Ga3Zn2Ca [No. 191] by r2SCAN meta-GGA => EFG V_zz (Ca) 0.79 ×10²¹ V/m², η_Q(Ca) 0.00, size of the Ca NMR quadrupolar coupling C_Q 0.781 MHz, highest nuclear quadrupole resonance frequency of calcium 0.167 MHz, EFG V_zz (Zn) -3.47 ×10²¹ V/m², η_Q(Zn) 0.00
PtRhFeTa [No. 47] by r2SCAN meta-GGA => EFG V_zz (Fe) 3.97 ×10²¹ V/m², η_Q(Fe) 0.36
Sc2CaS4 [No. 227] by r2SCAN meta-GGA => EFG V_zz (Ca) 0.00 ×10²¹ V/m², EFG V_zz (Sc) -1.26 ×10²¹ V/m², η_Q(Sc) 0.00, size of the Sc NMR quadrupolar coupling C_Q 6.73 MHz, highest nuclear quadrupole resonance frequency of scandium 1.44 MHz, EFG V_zz (S) -1.85 ×10²¹ V/m²
RnF4 [No. 14] by r2SCAN+rVV10 => EFG V_zz (Rn) -554 ×10²¹ V/m², η_Q(Rn) 0.01